Computed values

| crystal | symmetry | functional | result |
|---|---|---|---|
| LiHgSeI | Pmma | r²SCAN+rVV10 | mean Bader charge (Li) 0.89 e; mean Bader charge (Hg) 0.43 e; mean Bader charge (Se) -0.61 e; mean Bader charge (I) -0.71 e |
| KPbGaF6 | P312 | r2SCAN | mean Bader charge (K) 0.92 e; mean Bader charge (Pb) 1.61 e; mean Bader charge (Ga) 2.19 e; mean Bader charge (F) -0.79 e |